tetragonal CsAuC2 in P4_2/mmc, tetragonal was studied in r2SCAN+D3(BJ), where its unit cell volume (Z = 2) equals 232.9 Å³.
Tm10Mn13C18 in I-43m was studied in r²SCAN, where its conventional cell volume equals 1009 Å³ and its number of formula units Z equals 2.